Computed values

We ran r2SCAN with the coupling to phonons on In3Se4 [Fd-3m] (spin-orbit: if heavy) and found that its γ (r2SCAN, with SOC correction if any) is 10.15 mJ/(mol K²). We ran r2SCAN with the coupling to phonons on Nb₂Zr [P-3m1] (spin-orbit: if heavy) and found that its γ (r2SCAN, with SOC correction if any) is 23.56 mJ/(mol K²).